## Ir8Ni (space group I4/mmm), at 5 GPa
r2SCAN results
a-axis lattice constant: 8.069 Å
c-axis lattice parameter: 3.807 Å
density ρ: 21.39 g/cm^3
mean distance to the closest neighbouring atom: 2.687 Å
distance from nickel to the closest atom in its first coordination shell: 2.685 Å
first-shell Ni bond distance (max.): 2.692 Å

## CdHgO2 (space group C2/m), O_i defect, assuming phase equilibrium with the bulk decomposition products
r²SCAN with HSE06 band edges results
remark: The perfect crystal gains by a distortion that a defect or a carrier set off in the larger supercell, so it is probably unstable at 0 K, and these numbers are for the undistorted form
defect formation energy at mid-gap: 2.34 eV

## wurtzite AlN (space group P63mc), Li on Al's site next to Sc on Al's site
PBE0 results
(+1/0) level relative to the valence band maximum: 0.80 eV
(0/-1) level relative to the valence band maximum: 1.49 eV
(-1/-2) level relative to the valence band maximum: 2.13 eV

## chalcopyrite AlLiTe2, holes
r²SCAN+SOC results
900 K Seebeck coefficient when doped to 1e+18 carriers per cubic centimeter: 681 μV/K
900 K Seebeck coefficient when doped to 1e+19 carriers per cubic centimeter: 483 μV/K
900 K Seebeck coefficient when doped to 1e+20 carriers per cubic centimeter: 293 μV/K
900 K Seebeck coefficient when doped to 1e+21 carriers per cubic centimeter: 129 μV/K

## xenotime YPO4 (space group I4_1/amd), Va_O defect
HSE06 results
remark: further charges may be stable
(+2/0) level relative to the valence band maximum: 2.96 eV
(+2/0) level's depth below the conduction band minimum: 4.86 eV
(0/-1) level relative to the valence band maximum: 6.95 eV
(0/-1) level's depth below the conduction band minimum: 0.87 eV

## NiCo3Ti4 (space group R-3m)
r2SCAN results
remark: metallic, and in good metals electrons carry most of the heat
Pugh's ratio B/G: 2.12
longitudinal wave velocity: 6.26 km/s
shear sound velocity: 3.37 km/s
average sound speed v_avg: 3.76 km/s
ΘD: 472 K
κ_min: 1.3 W/m-K

## Be8Rb2AsP5 (space group P2/m)
HLE17 results
electron band mass: 0.36 m_e

## Zr6PdZn (space group I4/mmm)
r2SCAN results
E_f: -0.2 eV/atom